Calculated properties

At the HSE06 level, the copper-gallium pair (Cu_i–Ga_Si) in silicon-I shows a magnetic moment (q = 0) of 0 μ_B.
At the HSE06 level, the vacancy-fluorine pair (V_Cd–F_Te) in zinc-blende cadmium telluride [F-43m, no. 216] shows a magnetic moment (q = +1) of 0 μ_B and a magnetic moment (q = -1) of 0 μ_B.
According to HSE06, the gallium-gallium pair (Ga_Sn–Ga_Sn) in rutile stannic oxide has a magnetic moment (q = 0) of 2 μ_B, a magnetic moment (q = -1) of 1 μ_B and a magnetic moment (q = -2) of 0 μ_B.
According to HSE06, B on Ge's site next to interstitial Li in diamond-cubic Ge [Fd-3m] has a magnetic moment (q = 0) of 0 μ_B.
At the HSE06 level, P on C's site next to interstitial F in 4H-SiC [P63mc] (remark: P_C–F_i(+2) is lower with its parts further apart) shows a magnetic moment (q = +2) of 0 μ_B.
According to HSE06, a vacancy of Zn next to a vacancy of Zn in wurtzite ZnO [P63mc] (remark: the host may rearrange around v_Zn–v_Zn(-1)) has a magnetic moment (q = -1) of 1 μ_B.
According to HSE06, the fluorine-boron pair (F_i–B_Ga) in wurtzite gallium(III) nitride (remark: B_Ga–F_i(+1) can rearrange into a lower defect; B_Ga–F_i can rearrange into a lower defect; the host may rearrange around B_Ga–F_i(+1)) has a magnetic moment (q = +1) of 2 μ_B.
At the HSE06 level, the silicon-germanium pair (Si_C–Ge_C) in cubic diamond (carbon) shows a magnetic moment (q = +1) of 1 μ_B and a magnetic moment (q = 0) of 0 μ_B.